DFT results

| Crystal | Space group | Method | Result |
|---|---|---|---|
| sodium niobium selenide NaNbSe₂ | P6₃/mmc | r2SCAN+rVV10 | unit cell volume (8 atoms) 160.9 Å³ |
| B₂TeO₅ | C2 | r2SCAN meta-GGA | unit cell volume (Z = 4) 396.2 Å³ |
| In₂AsSb | P4̄m2 | PBE+D4 | volume of the unit cell (4 atoms) 128.0 Å³ |
| RhSbSe | P2₁3 | r2SCAN+rVV10 | volume of the conventional unit cell (12 atoms) 238.3 Å³ |
| scandium indium tin carbide Sc₄InSnC₂ | P6̄m2 | SevenNet-0 (machine-learned potential) | cell volume (8 atoms) 149.4 Å³ |
| Bi2NbVO8 | I-4m2 | DFT (PBEsol) | volume of the conventional unit cell (Z = 2) 356.3 Å³ |
| Ba₃BVO₇ | P6₃mc | PBE+U | volume of the unit cell 415.7 Å³; number of atoms in the cell 24 |
| SrSiOSe₂ | P2₁2₁2₁ | SOGGA | unit-cell volume (20 atoms) 449.8 Å³; volume per atom 22.49 Å³ |
| Rb₂CuVTe₂Se₂ | C2/c | r2SCAN+rVV10 | unit cell volume 1018 Å³; number of formula units Z 4 |
| Ca₂(CN₂)Te | C2/m | r2SCAN+rVV10 | conventional cell volume (12 atoms) 242.8 Å³; volume per atom 20.23 Å³ |
| lithium scandium oxide LiScO₂ | I4₁/amd | HSE06 hybrid DFT | unit cell volume (Z = 4) 162.2 Å³ |
| MgAl2O4 spinel | Fd-3m | DFT (PBEsol) | cell volume (56 atoms) 533.2 Å³ |
| iron silicide Fe₃Si | Pm3̄m | DFT (PBE) | volume of the unit cell (Z = 1) 46.01 Å³ |
| Ru5Ir | P-6m2 | DFT (PBE) | cell volume (Z = 1) 83.38 Å³ |
| IrN2 | P21/c | HSE06 hybrid DFT | unit-cell volume (12 atoms) 107.7 Å³ |
| Ca₃NP | P6₃/mmc | r2SCAN meta-GGA | volume of the unit cell 211.9 Å³; number of atoms in the cell 10 |